First-principles data

monoclinic lithium manganese(III) oxide [P2_1/c, No. 14], double counting: following, kelvin: 1200
functional: PBEsol+DMFT at 1200 K
magnetic-ion contribution to the states at the poorer edge of the DMFT gap (0 if there is no gap or a wide band sets it): 65 %

hexagonal CsNbI3 [P6_3/mmc, No. 194], u: 3.6, double counting: following, kelvin: 600
functional: PBEsol+DMFT at 600 K with U = 3.6 eV
magnetic-ion contribution to the states at the poorer edge of the DMFT gap (0 if there is no gap or a wide band sets it): 0.0 %

SrMnO2 [Cmcm], double counting: following, kelvin: 600
functional: PBEsol+DMFT at 600 K
magnetic-ion contribution to the states at the poorer edge of the DMFT gap (0 if there is no gap or a wide band sets it): 0.0 %

monoclinic Mn3Al [P2_1, No. 4], double counting: fixed, kelvin: 600
functional: PBEsol+DMFT at 600 K with a fixed double counting
magnetic-ion contribution to the states at the poorer edge of the DMFT gap (0 if there is no gap or a wide band sets it): 0.0 %

rhombohedral titanium tribromide [R-3c, No. 167], double counting: following, kelvin: 600
functional: PBEsol+DMFT at 600 K
magnetic-ion contribution to the states at the poorer edge of the DMFT gap (0 if there is no gap or a wide band sets it): 0.0 %

tetragonal Sr2CuTiO5 [P4/mmm, No. 123], double counting: following, kelvin: 600
functional: PBEsol+DMFT at 600 K
magnetic-ion contribution to the states at the poorer edge of the DMFT gap (0 if there is no gap or a wide band sets it): 18 %

inverse spinel CuFe2O4 [Imma], double counting: following, kelvin: 600
functional: PBEsol+DMFT at 600 K
magnetic-ion contribution to the states at the poorer edge of the DMFT gap (0 if there is no gap or a wide band sets it): 20 %

CoPd2Te2 [Ibam]
functional: PBEsol+DMFT at 600 K with a fixed double counting
magnetic-ion contribution to the states at the poorer edge of the DMFT gap (0 if there is no gap or a wide band sets it): 0.0 %

MnCo3N [Pm-3m], double counting: fixed, kelvin: 1200
functional: PBEsol+DMFT at 1200 K with a fixed double counting
magnetic-ion contribution to the states at the poorer edge of the DMFT gap (0 if there is no gap or a wide band sets it): 0.0 %

Mg4MnO5 [I4/m], double counting: following, kelvin: 600
functional: PBEsol+DMFT at 600 K with no U on the anions
magnetic-ion contribution to the states at the poorer edge of the DMFT gap (0 if there is no gap or a wide band sets it): 0.0 %

orthorhombic K2NiAs2 [Cmcm, No. 63], double counting: fixed, kelvin: 600
functional: PBEsol+DMFT at 600 K with a fixed double counting
magnetic-ion contribution to the states at the poorer edge of the DMFT gap (0 if there is no gap or a wide band sets it): 0.0 %

rhombohedral LuCr(BO3)2 [R-3, No. 148], double counting: following, kelvin: 600
functional: PBEsol+DMFT at 600 K
magnetic-ion contribution to the states at the poorer edge of the DMFT gap (0 if there is no gap or a wide band sets it): 78 %
average long-lived magnetic moment of the Cr atoms from DMFT: 3.0 μB